DFT results

When the neutral Al vacancy (VAl) (site 2 of 2) in Al2GaIn4As7 (R3m, rhombohedral) (42-atom supercell, elemental reference states) is calculated with DFT-LDA (remark: doubtful: it includes the strain energy of another functional's geometry), the formation energy E_f is 3.46 eV. When neutral antisite Ni on the Pd sublattice (NiPd) (site 3 of 3) in NiPd3Si4 (Pm, monoclinic) (32-atom supercell, elemental reference states) is calculated with PET-OMat-S (machine-learned potential), the formation energy E_f is 0.22 eV. We ran rVV10 on a neutral Mo-on-W antisite in NbW2MoS8 (Imm2) (24-atom cell, from the pure elements) and found that its formation energy E_f is -0.23 eV. We ran DFT-LDA on a neutral native As interstitial (As_{i}) in Ag3AsO4 (P-1, triclinic) (32-atom supercell, elemental reference states) (remark: doubtful: it includes the strain energy of another functional's geometry) and found that its formation energy E_f is 0.93 eV. We ran r²SCAN on the neutral Se vacancy (VSe) in Sc3K3PoSe5 (P2_1/m, monoclinic) (Se-rich conditions) and found that its formation energy E_f is 4.49 eV. We ran DFT-LDA on a neutral Al-on-As antisite (next to 3 Al and 1 Ga) in Ga3Al2P2As3 (Cm) (30-atom cell, from the pure elements) (remark: doubtful: it includes the strain energy of another functional's geometry) and found that its formation energy E_f is 3.48 eV. We ran MACE-MPA-0 (machine-learned potential) on a neutral Ni vacancy (next to 2 Fe and 10 Ni) in FeNi7 (I4/mmm) (32-atom cell, Fe-rich) and found that its formation energy E_f is 1.64 eV. We ran r²SCAN on the neutral S vacancy (VS) (site 2 of 4) in InNb6S8 (P3, trigonal) (30-atom supercell, elemental reference states) and found that its formation energy E_f is 3.50 eV. We ran MS-PBEl on the neutral vanadium vacancy (Vac_{V}) in AlIrV6 (Pm-3, cubic) (32-atom supercell, elemental reference states) (remark: doubtful: it includes the strain energy of another functional's geometry) and found that its formation energy E_f is 3.12 eV. When neutral antisite As on the B sublattice (AsB) in B2AsP (P-4m2, tetragonal) (32-atom supercell, elemental reference states) is calculated with DFT-LDA (remark: doubtful: it includes the strain energy of another functional's geometry), the formation energy E_f is 3.58 eV. When the neutral Al vacancy (VAl) in AlCa3O (Pm-3m, cubic) (Al-rich conditions) is calculated with r²SCAN, the formation energy E_f is 1.01 eV. We ran r²SCAN+rVV10 on the neutral Cu vacancy (VCu) in CuSr2Ba (R3m, rhombohedral) (28-atom supercell, elemental reference states) and found that its formation energy E_f is -0.46 eV. When neutral O in an interstitial position (O_{i}) in Al6Y (P4/nbm, tetragonal) (28-atom simulation cell, Al-rich chemical potentials) is calculated with GAM (remark: doubtful: it includes the strain energy of another functional's geometry), the formation energy E_f is -2.12 eV. When neutral antisite Rh on the Te sublattice (RhTe) (site 1 of 2) in PtRhLa4Te2 (P2/m, monoclinic) (32-atom supercell, elemental reference states) is calculated with r²SCAN+SOC (remark: doubtful: it includes the strain energy of another functional's geometry), the formation energy E_f is 3.34 eV. When the neutral Pb vacancy (VPb) in SnPbTe2 (R3m, rhombohedral) (Pb-rich conditions) is calculated with r²SCAN+rVV10, the formation energy E_f is 0.73 eV. When the neutral Ag vacancy (VAg) (next to 2 Zn) in Zn2Ag5Ca2 (P4/mmm, tetragonal) (36-atom supercell, elemental reference states) is calculated with GGA-PBEsol, the formation energy E_f is 0.67 eV. We ran GGA-PBEsol on a neutral Ti vacancy (next to 8 Si, 2 Ti and 2 V) in ZrTi3V2Si6 (Pm) (24-atom cell, from the pure elements) and found that its formation energy E_f is 2.12 eV. When a neutral Cu vacancy in BiCuOTe (P4/nmm) (Cu-rich) is calculated with r²SCAN, the formation energy E_f is -0.24 eV. When a neutral H vacancy (site 1 of 3) in NpH3 (P-3m1) (48-atom cell, H-rich) is calculated with PBEsol+D3(BJ)-ATM (remark: doubtful: it includes the strain energy of another functional's geometry), the formation energy E_f is 0.03 eV. We ran r²SCAN on a neutral N vacancy in LiMn2N3 (Cmc21) (N-rich) and found that its formation energy E_f is 1.20 eV. When neutral B in an interstitial position (B_{i}) in Sc4Si3 (I-43d, cubic) (28-atom simulation cell, Si-rich chemical potentials) is calculated with PET-OMAD-S (machine-learned potential), the formation energy E_f is 0.66 eV. We ran r²SCAN+rVV10 on a neutral Ni vacancy (site 2 of 2) in MnNi6Zn (P4/mmm) (32-atom cell, from the pure elements) and found that its formation energy E_f is 1.83 eV. We ran GGA-PBEsol on the neutral Mg vacancy (VMg) in AlGa9Mg2 (P4/mmm, tetragonal) (24-atom supercell, elemental reference states) and found that its formation energy E_f is 0.65 eV. When the neutral Cl vacancy (Vac_{Cl}) in VInMgCl6 (P312, trigonal) (27-atom supercell, elemental reference states) is calculated with r²SCAN (remark: doubtful: the reference from which the result counts may be unsound), the formation energy E_f is 2.03 eV. We ran r²SCAN on neutral antisite Co on the Hf sublattice (CoHf) in Al3Co4Hf (P4/mmm, tetragonal) (32-atom supercell, elemental reference states) (remark: doubtful) and found that its formation energy E_f is 1.27 eV. We ran DFT-LDA on neutral H in an interstitial position (H_{i}) in Pb4CaS5 (I4/m, tetragonal) (40-atom supercell, elemental reference states) (remark: doubtful: it includes the strain energy of another functional's geometry) and found that its formation energy E_f is 0.85 eV. We ran HSE on a neutral Al interstitial in Ga2Al3BAs6 (Cm) (72-atom cell, from the pure elements) (remark: doubtful: it includes the strain energy of another functional's geometry) and found that its formation energy E_f is 1.62 eV. When a neutral P vacancy in Ca2ZnAsP (Cmc21) (P-rich) is calculated with r²SCAN, the formation energy E_f is 3.44 eV. We ran vdW-DF2 on a neutral Ru interstitial in Ru3Te8 (R-3) (33-atom cell, Ru-rich) (remark: doubtful: it includes the strain energy of another functional's geometry) and found that its formation energy E_f is -1.11 eV. When neutral antisite Pt on the La sublattice (PtLa) in AlZn2Pt4La (R-3m, rhombohedral) (32-atom supercell, elemental reference states) is calculated with SevenNet-l3i5 (machine-learned potential), the formation energy E_f is 3.71 eV. We ran DFT-LDA on a neutral Se-on-Cd antisite in Pb2CdSe2Te (Immm) (30-atom cell, from the pure elements) (remark: doubtful: it includes the strain energy of another functional's geometry) and found that its formation energy E_f is 1.47 eV. We ran MACE-MPA-0 (machine-learned potential) on neutral antisite Se on the Te sublattice (SeTe) (site 3 of 3) in Zn3MgSeTe3 (R3m, rhombohedral) (32-atom supercell, elemental reference states) and found that its formation energy E_f is -0.38 eV.